DFT results

Within PET-OMat-S (machine-learned potential), TaTi4Tl3 in Cmmm is found to have a unit cell volume of 305.9 Å³, a number of atoms in the cell of 16 and a volume per atom of 19.12 Å³.

Within PBEsol, BaNiPF in P4/nmm is found to have a unit cell volume of 145.1 Å³ and a number of atoms in the cell of 8.

Li₃MgHf₈Zr₄N₁₆ in P4/mmm was studied in r²SCAN, where its unit cell volume equals 361.3 Å³ and its number of formula units Z equals 1.

ordered Sc₀.₇₅Al₀.₂₅N in C2/m was studied in MACE-MPA-0 (machine-learned potential), where its unit cell volume equals 172.3 Å³ and its number of atoms in the cell equals 16.

MnFePd₃Ni₃ in C2/m was studied in SevenNet-0 (machine-learned potential), where its unit cell volume equals 208.2 Å³ and its number of atoms in the cell equals 16.

ZrTaW₂C₄ in P2₁/m was studied in r²SCAN, where its unit cell volume (16 atoms) equals 179.0 Å³ and its volume per atom equals 11.19 Å³.

Within r²SCAN, Zr2TiO6 in Pbcn is found to have a unit cell volume (36 atoms) of 393.5 Å³.

CsLaHgTe₃ in Cmcm was studied in r2SCAN+rVV10, where its unit cell volume (Z = 4) equals 933.4 Å³.